Crystal  Symmetry  System  Functional  Remark  Result
rhombohedral ScI3  R-3  free holes  HSE06 + spin-orbit coupling  -  Seebeck coefficient at 300 K (doping 1e+18 per cm³) 536 μV/K; Seebeck coefficient at 300 K (doping 1e+19 per cm³) 340 μV/K; Seebeck coefficient at 300 K (doping 1e+20 per cm³) 159 μV/K; Seebeck coefficient at 300 K (doping 1e+21 per cm³) 41 μV/K
CaZn2Ge2  I4/mmm  (101) surface, ending in half a plane of Ca over Zn  r²SCAN  -  surface energy 0.79 J/m2
hexagonal Pd3Ni3Ge2Si  P-62m  -  PBEsol  -  lowest optical phonon at the zone centre (negative if imaginary) 103.2 cm⁻¹; resistivity from phonons at 300 K (in the basal plane) 17.72 μΩ cm; resistivity from phonons at 300 K (along c) 15.83 μΩ cm; electron-phonon coupling constant λ 0.215; electrons' mean free path at 300 K 11.91 nm
HgCdTe2  R3m  -  HSE06+D3  -  computed band gap 0.69 eV
tetragonal ordered Sn0.8Ge0.2Te  I4  electrons in the conduction band  HSE06 + spin-orbit coupling  -  highest power factor over relaxation time (with a coefficient of at least 100 microvolt per K, 300 K) 8.0 ×10¹⁰ W/(m K² s); highest power factor over relaxation time (with a coefficient of at least 100 microvolt per K, 600 K) 76 ×10¹⁰ W/(m K² s)
cubic Ca2Pt6B  Fm-3m  -  r²SCAN  -  states at the Fermi level 0.45 per eV per atom
La2Si2O7(001) on top of WC(10-10)  -  -  r2SCAN+rVV10  this method missed its lab check  static permittivity of the film along the normal 10.7
orthorhombic ZnGeN2  Pna21  aluminum-for-germanium substitution (Al_Ge)  HSE06  further charges may be stable  transition level above valence band (0/-1) 0.19 eV; transition level below conduction band (0/-1) 3.06 eV
Na4Li7Cu3SiTe9  C2221  (510) surface  r²SCAN  -  surface energy 0.27 J/m2
Au3SF2  Immm  -  r2SCAN+D3(BJ)-ATM  -  formation energy -0.44 eV/atom
orthorhombic Ca5Ga2Sb6  Pbam  -  r2SCAN+rVV10  -  electron effective mass 0.29 m_e
PbAuCl3  P21/c  -  r2SCAN+rVV10  -  band centre from the valence band top (filled shells, Cl 3p) -2.49 eV
BaGe2P2  P42mc  (001) surface, ending in half a plane of Ba over 2 Ge, from the bulk band edges  r²SCAN  -  surface electron affinity 3.10 eV
trigonal RbSrAsCl6  P312  -  r2SCAN+rVV10 shifted to the HSE06 gap  -  onset of direct absorption at 1 per μm 4.56 eV; computed onset above band gap 0.06 eV; onset of direct absorption at 10 per μm 4.61 eV; direct absorption at 589 nm 0.00 per μm; efficiency of an ideal solar cell 0.5 μm thick by direct absorption 0.0 %
cubic Sc2Ni6B  Fm-3m  -  LDA  -  volume 11.2 Å³/atom
tetragonal MgZnGeS4  I-4  on the lattice of CdZnGeS4  PBEsol  -  lowest optical phonon at the zone centre (negative if imaginary) 101.4 cm⁻¹; mean electronic relative permittivity 5.729; long-wavelength refractive index (mean over directions) 2.393; birefringence (extraordinary less ordinary index) 0.092
orthorhombic Al2In  Pmmn  -  mBEEF  -  volume 19.6 Å³/atom
tetragonal RbK2Zn2F7  I4/mmm  -  r²SCAN  -  electron effective mass 0.51 m_e
melt-quenched amorphous Ta0.58Bi0.19Ti0.16Ba0.07Ox  -  -  r2SCAN+rVV10  a learned potential made the glass  harmonic heat capacity (500 K) 0.353 J/(g K); harmonic heat capacity (600 K) 0.365 J/(g K)
monoclinic Ca3Zn2In4  C2/m  -  r²SCAN  -  field gradient Vzz (Zn) 9.30 ×10²¹ V/m²; field gradient's asymmetry (Zn) 0.09; quadrupole coupling size (Zn) 27.4 MHz; highest NQR line (Zn) 8.21 MHz
tetragonal Ag6GeSO8  I41/amd  +1% biaxial strain in the (001) plane  HSE06  -  computed smallest direct gap 0.764 eV
tetragonal Hf5Te4  I4/m  -  r2SCAN+rVV10  -  density 10.86 g/cm³; energy above competing phases 10 meV/atom; cohesive energy 5.57 eV/atom; states at Fermi level 0.57 per eV per atom
K2MoO2S2  C2/c  -  r²SCAN  -  volume 23.4 Å³/atom
monoclinic Ag2ZnSiSSe3  Cm  -  GAM  -  formation energy -0.32 eV/atom
triclinic C15H16Cl2N2Pd  P-1  -  r2SCAN+rVV10  -  nearest neighbours (N–H) 1.02 Å; nearest neighbours (H–C) 1.08 Å; nearest neighbours (N–C) 1.35 Å; nearest neighbours (C–C) 1.37 Å; nearest neighbours (N–Pd) 2.04 Å; nearest neighbours (Pd–Cl) 2.30 Å
Pb2MnTeO6  Fm-3m  -  r2SCAN+U  -  sizes of spin moments (with spin-orbit coupling, Mn) 4.16 μB
monoclinic FeNiRh2Pt  P21/m  -  r²SCAN  -  states at the Fermi level per eV per atom of its element (Fe 3d) 0.36; states at the Fermi level per eV per atom of its element (Ni 3d) 0.64; states at the Fermi level per eV per atom of its element (Rh 4d) 0.75; states at the Fermi level per eV per atom of its element (Pt 5d) 0.54
orthorhombic Ba3MgGa  Cmcm  -  r2SCAN+rVV10  -  width of hyperbolic range 0.00 eV; mean interband ε2 from 800 to 2500 nm 31
trigonal YPd3In2  P-3m1  -  r²SCAN  -  states at the Fermi level 0.41 per eV per atom
tetragonal Zr2RuPt3Si4  P-4m2  neutral antisite ruthenium on the platinum sublattice (Ru_Pt) (4-fold site), 30-atom cell, from the pure elements  HSE06  doubtful: it includes the strain energy of another functional's geometry  formation energy 1.17 eV
rhombohedral Hf2Ir3In2  R-3m  -  r²SCAN  -  reflectance (450 nm) 42 %; reflectance (550 nm) 45 %; reflectance (633 nm) 46 %; reflectance (650 nm) 47 %
tetragonal ordered PdIn0.5Ga0.5  P4/mmm  -  PBEsol  -  lowest optical phonon at the zone centre (negative if imaginary) 78.74 cm⁻¹